According to r²SCAN, Pt₆Ge₅ [P2₁/m, no. 11] has a formation energy of -0.5 eV per atom.
At the r2SCAN with HSE06 band edges level, the Moᵢ defect in majindeite (Mo₃Mg₂O₈) (remark: further charges may be stable) shows a unpaired electrons (charge +5) of 1, a unpaired electrons (charge +4) of 2, a unpaired electrons (charge +3) of 3 and a unpaired electrons (charge +2) of 0.00.
At the LDA level, Al₃Ga₂Mg₂(010) [C2/m, no. 12] (film thickness 10.1 Å) (remark: doubtful) shows a density of states within about 0.2 eV of the Fermi level of 0.404 states/eV per atom.
At the r²SCAN level, In₃ScY₅ [P6̄2m, no. 189] shows a states at the Fermi level of 0.49 per eV per atom.
At the r²SCAN level, Pd₁₇Ba₂ [R3̄m, no. 166] shows a nearest neighbours (Pd–Pd) of 2.65 Å and a nearest neighbours (Ba–Pd) of 3.26 Å.
According to r2SCAN+rVV10, Au₄ICl₃ [Cmm2, no. 35] has an energy above hull of 28 meV/atom, a cohesive energy of 2.81 eV/atom, a density of 8.09 g/cm³ and a formation energy with spin-orbit coupling of -0.201 eV/atom.
According to HSE06, Ag₄CaP₂ [Cmmm, no. 65] (-1.6% isotropic strain within the (001) plane) has a lowest optical phonon at the zone centre (negative if imaginary) of 69.91 cm⁻¹.
According to HSE06, TiBa₄As₄ [P4̄3n, no. 218] has a theoretical band gap of 1.6 eV.
According to HISS, ZnPd₄La [Cmmm, no. 65] (-1.5% isotropic strain within the (100) plane) (remark: without LO-TO splitting) has a highest zone-center phonon frequency of 253 cm⁻¹.
At the r²SCAN level, PrPdZn [P-62m] shows a highest phonon frequency of 162 cm-1, a mean phonon frequency of 102 cm-1, a Debye temperature of the mean phonon frequency of 196 K, a widest phonon gap of 12 cm-1, a zero point energy of 19.0 meV/atom and an isochoric specific heat at 298 K of 0.234 J/(g K).
At the r2SCAN with HSE06 band edges level, the Cl_O defect in rooseveltite (bismuth arsenate) (4e Wyckoff site, (x, y, z) = (0.16, 0.5, 0.24)) shows a transition level above valence band (+1/-1) of 3.16 eV and a transition level below conduction band (+1/-1) of 1.66 eV.
At the r2SCAN+U level, V₃CsF₉ [P6/mmm, no. 191] shows a daylight through a 10 nm film of 99 %, a width of hyperbolic range of 0.44 eV and a mean interband ε2 from 800 to 2500 nm of 0.37.
At the r²SCAN level, GaMoSbO6 [P42nm] shows a theoretical least direct gap of 0.61 eV and a theoretical band gap with spin-orbit coupling of 0.51 eV.
At the r2SCAN+rVV10 with dielectric-dependent hybrid r2SCAN band edges level, tetragonal AlInAs₂(112) [zincblende (110)]/cubic Ge(110), lattice match 2 (remark: not checked against measurements) shows a valence offset (film less substrate) of -0.81 eV and a conduction offset (film less substrate) of 0.17 eV.
According to r²SCAN, Mo3Si4Ge2 [C2] has a density of 7.248 g/cm³, a mean distance to the nearest neighbour of 2.570 Å, a lattice constant a of 4.653 Å, a lattice constant b of 8.082 Å, a lattice constant c of 6.646 Å and a β of the conventional cell of 90.23 °.
According to r²SCAN, AgCa₂Si₃(111) [Fmmm, no. 69] (terminated by AgSi over 2 Ca) has a surface energy of 0.9 J/m².
According to r2SCAN+rVV10, tantalum oxide dichloride (TaOCl₂) [C2/m, no. 12] has a density of 5.59 g/cm³, an energy above competing phases of -3 meV/atom and a cohesive energy of 5.61 eV/atom.
At the r²SCAN level, a (112̄0) thin film of NiCo₂TaSi₅ (≈8-Å-thick layer, indices in the ordered crystal's lattice basis) shows a work function of 4.8 eV.
According to r2SCAN+rVV10, GaOCl [Pmmn] has a layer thickness between outermost nuclei of 5.16 Å, a layer strain when freed of 0.0 %, a layer spacing in the crystal of 7.87 Å and a shortest contact between layers of 3.67 Å.
At the r²SCAN level, Hf5VSi4 [P4/m] shows an elastic constant (C16) of 0.8 GPa.
According to r2SCAN, with independent particles, Rh₃YAs₂ [C2/m, no. 12] (gap: HSE06) has a thickness for an optical density of 3 at 193 nm of 60 nm, a film's refractive index n at 193 nm of 1.92 and a film's extinction coefficient k at 193 nm of 1.76.
According to SG4, Al₃Ag [Pmmm, no. 47] (remark: doubtful) has a mean Fermi velocity of 11.42 10⁵ m/s.
At the r²SCAN level, AgCu₈Mg₃ [P3m1, no. 156] shows a mean Bader charge (Mg) of 1.58 e, a mean Bader charge (Cu) of -0.55 e and a mean Bader charge (Ag) of -0.37 e.
At the r²SCAN level, MnCu₃NaS₄ [P4̄3m, no. 215] shows an electrons per atom (filled shells, Cu 3d) of 9.7, a band centre from the Fermi level (filled shells, Cu 3d) of -2.40 eV, an electrons per atom (filled shells, Mn 3d) of 5.5, a band centre from the Fermi level (filled shells, Mn 3d) of -3.20 eV, an electrons per atom (filled shells, S 3p) of 4.9 and a band centre from the Fermi level (filled shells, S 3p) of -3.97 eV.